Sn3HfO8 [Pmmm, No. 47], gap: HSE06, wavelength: 589, thickness: 500 / r²SCAN with independent particles and HSE06's gap / spread in the absorption edge across light polarizations: 0.52 eV / α(589 nm): 0.00 per μm / photovoltaic efficiency limit for an absorber thickness of 500 nm: 0.2 % / independent-particle electronic dielectric constant: 3.83 / constringence: 35.0
KHI2 [P2_1/c, No. 14], gap: HSE06, wavelength: 589, thickness: 500 / r²SCAN with independent particles and HSE06's gap / spread in the absorption edge across light polarizations: 0.16 eV / α(589 nm): 0.00 per μm / photovoltaic efficiency limit for an absorber thickness of 500 nm: 0.0 % / independent-particle electronic dielectric constant: 3.22 / constringence: 19.6